Y₃ScO₆ (space group Ia3̄, #206)
functional: r2SCAN
phonon free energy Fph(50 K): 62 meV atom⁻¹
phonon free energy Fph(100 K): 60 meV atom⁻¹
phonon free energy Fph(200 K): 53 meV atom⁻¹
phonon free energy Fph(298 K): 37 meV atom⁻¹
phonon free energy Fph(600 K): -48 meV atom⁻¹
phonon free energy Fph(1000 K): -218 meV atom⁻¹

C₁₃H₁₄N₆O₆ (space group P1̄, #2)
functional: r2SCAN+rVV10
average volume of carbon atoms by Bader partitioning: 7.5 Å3
average volume of hydrogen atoms by Bader partitioning: 5.0 Å3
average volume of oxygen atoms by Bader partitioning: 17.4 Å3
average volume of nitrogen atoms by Bader partitioning: 12.1 Å3

P4/mbm Hf3Si2(110) on R-3m Ba3P2O8(0001)
functional: r2SCAN+rVV10
closest atomic contact across the interface: 2.01 Å
interface dipole: 3.90 eV

Li₁₀PbSi₂O₁₀ (space group C2/m, #12)
functional: HSE06
electronic contribution to the dielectric constant: 2.98
real part of the refractive index: 1.73
Δn: 0.057
reflectance R (hν < Eg): 0.071
clamped-ion polarisability: 21.5 Å³ per formula unit

Ta2P (space group Pnnm)
functional: r2SCAN
remark: metallic, and in good metals electrons carry most of the heat
K/μ: 1.97
longitudinal wave velocity: 5.33 km s⁻¹
transverse speed of sound: 2.93 km s⁻¹
Debye-averaged speed of sound: 3.27 km s⁻¹
Debye temperature θD: 388 K
amorphous limit of the lattice thermal conductivity: 0.99 W/mK

IrAl₀.₂₃₃Y₀.₇₆₇ (space group Pm3̄m, #221), substitutionally disordered alloy
functional: r2SCAN
enthalpy of mixing: 119.9 meV atom⁻¹
alloy interaction parameter: 1.340 eV per shared site
net spin magnetic moment per atom: 0.00 μ_B/atom
ρ: 12.02 g/cm³
volume in excess of the Vegard's law prediction: 1.1 %

RhGeTe₃ (space group R3̄, #148), Rh-site vacancy
functional: r2SCAN+rVV10 with HSE06 band edges
remark: further charges may be stable
(0/-) level relative to the valence band maximum: 0.07 eV
(0/-) level's depth below the conduction band minimum: 0.52 eV
(-/2-) level relative to the valence band maximum: 0.51 eV
(-/2-) level's depth below the conduction band minimum: 0.09 eV

RhPd₅ (space group P4/mmm, #123), biaxially strained by -1% in the (100) plane
functional: r2SCAN
lowest zone-centre optic mode frequency (negative when imaginary): 71.21 1/cm

CaFeTi(PO₄)₃ (space group R3c, #161)
functional: r2SCAN+U
remark: without LO-TO splitting
ω_max(Γ): 1232 1/cm

ZnIn₂Te₂Se₂ (space group P1, #1)
functional: r2SCAN+rVV10
main component Vzz of the EFG tensor at Zn: -0.82 ×10²¹ V/m²
EFG asymmetry (Zn): 0.67
absolute value of eQV_zz/h at the zinc nucleus: 2.41 MHz
highest Zn NQR frequency: 0.673 MHz

CePuAs2 (space group P4/mmm)
functional: r2SCAN+rVV10
real part of the relative permittivity at 633 nm: 8.3
imaginary dielectric function ε2(633 nm): 10

Pb₃SnSe₄ (space group I4/mmm, #139), (100)-oriented surface, 6.1 Å slab
functional: r2SCAN
valence band maximum below the vacuum level: 4.39 eV

AgPtRhO₄ (space group Imma, #74)
functional: HSE06
computed E_gap: 2.23 eV

InSnF₃ (space group Cmc2₁, #36)
functional: r2SCAN+rVV10
main component Vzz of the EFG tensor at In: -9.17 ×10²¹ V/m²
EFG asymmetry (In): 0.20
absolute value of eQV_zz/h at the indium nucleus: 171 MHz
highest In NQR frequency: 28.5 MHz
main component Vzz of the EFG tensor at Sn: -18.7 ×10²¹ V/m²
EFG asymmetry (Sn): 0.53

WSe2 (space group C2/m)
functional: r2SCAN+rVV10
wavelength of the dip in reflectivity: 700 nm
reflectance R(λ_dip): 31 %

Li₂BaTiO₄ (space group I4̄2m, #121)
functional: PBEsol+U
second-order elastic constant C13: 48.56 GPa
second-order elastic constant C33: 116.4 GPa
second-order elastic constant C44: 23.68 GPa
VRH Poisson's ratio: 0.321
longitudinal sound speed in the polycrystalline material: 5.450 km s⁻¹
vt (polycrystal): 2.799 km s⁻¹